Calculated properties

With r2SCAN+rVV10 with HSE06 band edges, we obtain for H in an interstitial position (Hᵢ) in Pt1 S2 [R3̄m, #166] a (0/1+) level relative to the valence band maximum of 1.08 eV, a (0/1+) level's depth below the conduction band minimum of 0.68 eV, a (1−/0) level relative to the valence band maximum of 1.43 eV and a (1−/0) level's depth below the conduction band minimum of 0.33 eV.
With DFT (r2SCAN), we obtain for Au1 Ca2 Cu3 Ga4 [P4̄m2, #115] a bulk elastic modulus of 80 GPa.
With r2SCAN+rVV10 with HSE06 band edges, we obtain for P6/mmm NbAu2(11-20) on P4mm PbTiO3(100) (remark: this method failed a lab check: a barrier's change between two metals on one substrate) an n-type Schottky barrier height of 0.44 eV and a p-type Schottky barrier height of 2.42 eV.
With DFT (r2SCAN), we obtain for Cu3 Ge4 Ru1 Sr2 [P4̄m2, #115] a plasma energy ħω_p of 4.13 eV, a root mean square (RMS) electron velocity on the Fermi surface of 5.33 ×10⁵ m/s, a ρ0 × λ of 17.1 ×10⁻¹⁶ Ω m², a minimum plasma frequency of 1.59 eV, a highest plasma frequency ωp in any direction of 4.93 eV and a product of resistivity and electron mean free path along the most favourable axis of 12.1 ×10⁻¹⁶ Ω m².